First-principles data

When Ba2ZnScB3O9 (space group P-1, No. 2) is calculated with DFT-r2SCAN, the maximum phonon frequency is 1364 cm^-1, the highest zone-center longitudinal optical phonon frequency is 1364 cm^-1, the arithmetic mean of the phonon frequencies is 476 cm^-1, the equivalent Debye temperature for the first phonon frequency moment is 913 K, the largest phonon band gap is 239 cm^-1 and the ZPVE is 88.6 meV per atom.
We ran DFT-r2SCAN on Cs3B12H12Br (space group R-3m, No. 166) and found that its maximum phonon frequency is 2597 cm^-1, its arithmetic mean of the phonon frequencies is 905 cm^-1, its equivalent Debye temperature for the first phonon frequency moment is 1736 K, its largest phonon band gap is 1436 cm^-1, its ZPVE is 168.3 meV per atom and its constant-volume specific heat capacity at 298 K is 0.478 J/g·K.
We ran r2SCAN+U on CaLaNiFeO6 (space group Pc) (remark: may be too low, without LO-TO splitting) and found that its maximum phonon frequency is 588 cm^-1.
When MgZnO2 (space group Pna21) is calculated with DFT-r2SCAN, the maximum phonon frequency is 670 cm^-1, the highest zone-center longitudinal optical phonon frequency is 670 cm^-1, the arithmetic mean of the phonon frequencies is 362 cm^-1, the equivalent Debye temperature for the first phonon frequency moment is 694 K, the largest phonon band gap is 43 cm^-1 and the ZPVE is 67.3 meV per atom.